First-principles data

## WPd₆Au in P4/mmm, No. 123
r2SCAN meta-GGA results
plasma frequency ωp: 3.31 eV
rms Fermi velocity ⟨v_F²⟩^(1/2): 4.40 ×10⁵ m/s
λ × ρ0: 22.4 ×10⁻¹⁶ Ω m²
minimum plasma frequency: 1.66 eV
ħω_p (max): 3.88 eV
ρλ product along the best axis: 16.5 ×10⁻¹⁶ Ω m²